DFT results

Ga4PN3 [Cm]; DFT-r2SCAN; average linear thermal expansion coefficient at room temperature: 4.614 ppm/K; overall Grueneisen parameter (T = 300 K): 0.864; molar heat capacity at constant pressure and 300 K: 154.08 J/(mol K); standard entropy at 298.15 K: 154.32 J/(mol K)
Pd4S3O [I-42m]; DFT-PBEsol; average linear thermal expansion coefficient at room temperature: 3.709 ppm/K; overall Grueneisen parameter (T = 300 K): 0.572; molar heat capacity at constant pressure and 300 K: 173.12 J/(mol K); standard entropy at 298.15 K: 215.20 J/(mol K)